crystal  symmetry  case  functional  remark  result
VZr2Ba3O9  C2/m, No. 12  at T = 300 K  r2SCAN+U  -  lattice thermal conductivity (k_L) 5.0 W/m·K; κ_L (isotopically pure) 5.0 W/m·K; κ_ph with boundary scattering for 100 nm grains 3.9 W/m·K; phonon thermal diffusivity 2.0 mm²/s; C_V 2.45 MJ/(m³ K); anharmonic phonon linewidth as a percentage of phonon frequency (weighted by heat capacity) 2.6
ZnLa3N  Pm-3m, No. 221  -  r2SCAN+rVV10  -  calculated electronic band gap 0.0 eV
NaK3Se2  Ibam, No. 72  -  r2SCAN+rVV10  -  electron density-of-states effective mass 0.29 m₀; conduction-band effective DOS at 300 K 4e+18 cm⁻³; energy separation to the next conduction band 1.43 eV; hole effective mass m_h* 8.8 m₀; DOS effective mass m*_DOS (holes) 12 m₀; hole effective density of states (Nv) at 300 K 1.1e+21 cm⁻³
GaTl2AgF6  P-3m1, No. 164  -  HSE06+BSE  -  lowest direct exciton binding energy 2.145 eV; refractive index at λ = 589 nm from the Bethe–Salpeter equation 1.836
PdTa4  Fmmm, No. 69  -  MACE-MPA-0 (machine-learned potential)  -  K_0 199 GPa
Ba4SrIn2  R-3m  -  r2SCAN  -  K_0 17 GPa
Pd5Mg  Cmmm, No. 65  (001) in-plane biaxial strain of +2.4%, no out-of-plane cell relaxation  EAM (force field)  without LO-TO splitting  top zone-centre optical mode 312 cm⁻¹
TiYLa  P4/nmm, No. 129  -  r2SCAN  -  calculated electronic band gap 0.0 eV
La6P2Te3Se  C2/m, No. 12  -  r2SCAN+rVV10  -  L* value 52; a* (CIELAB colour) -9; CIE b* -9; CIE 1976 a,b chroma 13
MgZn2O3  I4/mmm  at 3 GPa  PBEsol  -  atomic volume 9 Å3/atom
Sn2CdSrO6  R3, No. 146  -  r2SCAN  -  max. Γ phonon freq. (computed cell) 633.5 cm⁻¹; mixing enthalpy with respect to R-3 CdSnO3 and R-3 SrSnO3 -1.009 meV/atom
ZrHf2S6  C2/m, No. 12  at T = 300 K  r2SCAN+rVV10  -  lattice thermal conductivity along the a axis 6.5 W/m·K; κ_L along b 12 W/m·K; lattice thermal conductivity along the c axis 5.4 W/m·K